## intermetallic CaYAu2 in Amm2
r²SCAN results
energy above hull: 23 meV/atom
cohesive energy: 4.14 eV/atom
states at Fermi level: 0.51 per eV per atom
unenhanced Sommerfeld coefficient: 4.84 mJ/(mol K²)
density: 8.95 g/cm³
formation energy with spin-orbit coupling: -0.909 eV/atom

## tin vanadium molybdenum sulfide SnVMoS6 in P3m1
PBEsol+DMFT results
electronic heat capacity coefficient γ: 26.451 mJ/(mol K²)

## YScBiTe in R3m
r2SCAN+rVV10 results
energy above hull: 80 meV/atom
cohesive energy: 4.58 eV/atom
states at Fermi level: 0.37 per eV per atom
unenhanced Sommerfeld coefficient: 3.44 mJ/(mol K²)
density: 6.90 g/cm³
formation energy with spin-orbit coupling: -1.165 eV/atom

## zirconium platinum germanide ZrPtGe in F-43m
r2SCAN, harmonic results
ratio of the lowest phonon gap's upper edge to its lower (1 if there is no gap) by r2SCAN: 1.11
zero-point energy by r2SCAN: 30.4 meV per atom
vibrational entropy at 298 K by r2SCAN: 99.9 J/(mol K)

## La3Pd4Ga4 in Immm
r²SCAN results
energy above hull: 17 meV/atom
cohesive energy: 4.46 eV/atom
states at Fermi level: 0.69 per eV per atom
unenhanced Sommerfeld coefficient: 17.8 mJ/(mol K²)
density: 7.86 g/cm³

## an amorphous solid of 38.3% CaO, 18.5% Al2O3, 36.8% SiO2, 6.5% MgO by moles
r2SCAN+rVV10 results
remark: a learned potential made the glass
vibrational entropy at 300 K: 1.95 k_B per atom
zero-point energy: 86.2 meV/atom

## AgSbSeTe in P4/mmm
r2SCAN+rVV10 results
energy above hull: 75 meV/atom
cohesive energy: 2.90 eV/atom
states at Fermi level: 0.29 per eV per atom
unenhanced Sommerfeld coefficient: 2.68 mJ/(mol K²)
density: 7.13 g/cm³
formation energy with spin-orbit coupling: -0.102 eV/atom

## barium lanthanum tungsten oxide Ba2LaWO6 in C2/m
r2SCAN+U results
isochoric heat capacity (50 K): 61 J/(mol K)
isochoric heat capacity (100 K): 121 J/(mol K)
isochoric heat capacity (200 K): 184 J/(mol K)
isochoric heat capacity (298 K): 212 J/(mol K)
isochoric heat capacity (600 K): 238 J/(mol K)
isochoric heat capacity (1000 K): 245 J/(mol K)